MgCd2SnS4 in Imm2; rev-vdW-DF2; cell volume V 400.5 Å³; number of formula units Z 2
orthorhombic TaAg₃Te₃Se in Cmc2₁, No. 36; r2SCAN; cell volume V 1044 Å³; number of atoms in the cell 32
monoclinic InGeS₃ in C2/m, No. 12; PET-OMat-S+D3(BJ) (machine-learned potential); cell volume V (20 atoms) 446.6 Å³
hexagonal Be₃Ir₂Lu in P6/mmm, No. 191; r2SCAN; cell volume V (6 atoms) 80.82 Å³; volume per atom 13.47 Å³
ramsdellite titanium(IV) oxide in Pnma, No. 62; HSE06; cell volume V 136.5 Å³; number of formula units Z 4; volume per atom 11.38 Å³
orthorhombic Cd₂Tl₂ICl₅ in Imm2, No. 44; r²SCAN+rVV10; cell volume V 572.2 Å³; number of atoms in the cell 20
trigonal InSrNaF₆ in P312, No. 149; LDA; cell volume V 135.2 Å³; number of formula units Z 1
AlB2-type scandium diboride; rVV10; cell volume V (Z = 1) 30.24 Å³; volume per atom 10.08 Å³
rhombohedral ScHBrI in R3m, No. 160; SevenNet-l3i5+D3(BJ) (machine-learned potential); cell volume V (hexagonal axes) 260.0 Å³; number of formula units Z 3
orthorhombic Rh₄ZnO₈ in Imm2, No. 44; HSE06; cell volume V 305.5 Å³; number of formula units Z 2
hexagonal Al₃CoY₃Si₂ in P-62m, No. 189; WC; cell volume V 165.5 Å³; number of atoms in the cell 9
rhombohedral Ga₄HgAs₄Se in R3m, No. 160; HSE06+D3; cell volume V (hexagonal axes, 30 atoms) 692.1 Å³
orthorhombic CdHg₄Se₂Te₃ in Imm2, No. 44; r2SCAN; cell volume V 658.6 Å³; number of formula units Z 2
tetragonal ZnCdMg₆S₈ in P4/mmm, No. 123; MACE-MPA-0 (machine-learned potential); cell volume V 289.8 Å³; number of formula units Z 1; volume per atom 18.11 Å³
orthorhombic BeSc₂GeSi in Cmmm, No. 65; r2SCAN; cell volume V (20 atoms) 333.0 Å³
CsLaNb2O7 in P4/mmm; HSE06; cell volume V 172.7 Å³; number of formula units Z 1; volume per atom 15.70 Å³